tetragonal B4Ce (#127) | LDA | a 7.079 Å | lattice parameter c 4.016 Å; vs lab value: a = 7.208, c = 4.092 Å (UB4 type)
tetragonal Co2Cu5 (#139) | r2SCAN | a 2.512 Å | lattice parameter c 25.09 Å | ρ_calc 9.142 g/cc | average nearest-neighbour interatomic distance 2.490 Å | shortest interatomic distance 2.435 Å
monoclinic Se10Ta4W (#8) | r2SCAN+D3(BJ) | a 18.89 Å | lattice constant b 3.417 Å | lattice parameter c 10.19 Å | ρ_calc 8.649 g/cc | average nearest-neighbour interatomic distance 2.567 Å | angle between the a and c axes of the conventional cell 97.78 °
tetragonal AgAlGeO4 (#82), -2.4% biaxial strain parallel to (001) | r2SCAN | a 4.965 Å | lattice parameter c 24.05 Å | ρ_calc 4.562 g/cc | average nearest-neighbour interatomic distance 1.805 Å | minimum first-shell distance around Al 1.728 Å | maximum first-shell bond length around aluminum 1.786 Å
cubic F6MgZr | r2SCAN | a 7.980 Å | ρ_calc 3.000 g/cc | average nearest-neighbour interatomic distance 1.982 Å
Na2Ti6O13 (C2/m) | PBEsol | a 15.062 Å | lattice constant b 3.726 Å | lattice parameter c 9.166 Å | unit cell parameter beta 98.89 °
Ga6PSb5 (P3m1) | r2SCAN | a 4.247 Å | lattice parameter c 21.02 Å | ρ_calc 5.351 g/cc | average nearest-neighbour interatomic distance 2.577 Å
wurtzite AsGa (#186), Ta_Ga, 1 of 24 replaced | HSE06 | a 4.017 Å | lattice parameter c 6.614 Å | average nearest-neighbor distance at the 4-coordinate dopant site 2.533 Å | change in average atomic volume 0.787 %